First-principles data

| crystal | space group | case | functional | surface energy γ [J/m2] |
|---|---|---|---|---|
| LaAgTiO4(100) | P4/nmm | terminated by LaAgTiO4 over LaAgTiO4 | r2SCAN | 0.9 |
| Ti3W | Fm-3m | (100) surface | r2SCAN | 2.1 |